Simulation summary

Task: estimate the rev-vdW-DF2 result for WNbSe2Te2 (space group P-6m2).
Answer: unit cell volume 140.9 Å³, number of formula units Z 1 and volume per atom 23.48 Å³

Task: estimate the DFT (r2SCAN) result for Ra₅Cl₂F₈ (space group R3m, no. 160).
Answer: unit cell volume (hexagonal axes, 45 atoms) 1004 Å³

Q: What does DFT (r2SCAN) give for SmTh2N2F5 (space group P3m1)?
A: The unit cell volume (Z = 1) is 142.5 Å³.

Q: What does r2SCAN+U+rVV10 give for VBr3 (space group C2/m)?
A: The unit cell volume (Z = 4) is 443.4 Å³ and the volume per atom is 27.71 Å³.

Q: What does DFT (r2SCAN) give for MnFeCo₂As₂ (space group Pmc2₁, no. 26)?
A: The unit cell volume (Z = 2) is 154.6 Å³.

Task: estimate the r2SCAN+U result for spinel CdIn₂O₄ (space group Fd3̄m, no. 227).
Answer: unit cell volume 779.0 Å³ and number of atoms in the cell 56

Task: estimate the MACE-MPA-0+D3(BJ) (machine-learned potential) result for Na₂BiSbO₄ (space group C2, no. 5).
Answer: unit cell volume (Z = 2) 241.1 Å³

Q: What does r2SCAN+SOC give for TiHfNbIr (space group F4̄3m, no. 216)?
A: The unit cell volume (Z = 4) is 268.7 Å³.

Task: estimate the HSEsol result for MgRh₂Ga (space group Fm3̄m, no. 225).
Answer: unit cell volume 215.7 Å³ and number of formula units Z 4

Q: What does DFT (PBE) give for Ni₆SiS₂ (space group I4mm, no. 107)?
A: The unit cell volume is 223.3 Å³, the number of atoms in the cell is 18 and the volume per atom is 12.41 Å³.

Task: estimate the rev-vdW-DF2 result for rock-salt GeS (space group Fm-3m).
Answer: unit cell volume 162.4 Å³ and number of formula units Z 4

Task: estimate the DFT (r2SCAN) result for CaHfIr (space group P4/nmm).
Answer: unit cell volume (6 atoms) 146.5 Å³